monoclinic TiAl5 [C2/m] / EAM (force field) / cell volume: 198.7 Å³ / number of atoms in the cell: 12
orthorhombic GeSi2Se6 [Fdd2] / r2SCAN+rVV10 / volume of the unit cell: 2015 Å³ / number of formula units Z: 8
Pb4Zr3TiO12 [I4mm] / r2SCAN / unit cell volume (40 atoms): 568.4 Å³
orthorhombic Mg3CaO4 [Cmmm] / r2SCAN / unit-cell volume (Z = 2): 167.4 Å³
Mn2FePb [F-43m] / PET-OMat-S (machine-learned potential) (remark: not the ground state) / volume of the conventional unit cell: 248.6 Å³ / number of atoms in the cell: 16 / volume per atom: 15.54 Å³
cuprostibite (Cu2Sb) / PET-OMat-S (machine-learned potential) / volume of the conventional unit cell (Z = 2): 98.77 Å³
MgAg6Al3 [P21/m] / r2SCAN / volume of the unit cell: 333.2 Å³ / number of atoms in the cell: 20
hexagonal SnReS4 [P-6m2] / PBE+D3(BJ) / volume of the conventional unit cell: 117.8 Å³ / number of formula units Z: 1 / volume per atom: 19.63 Å³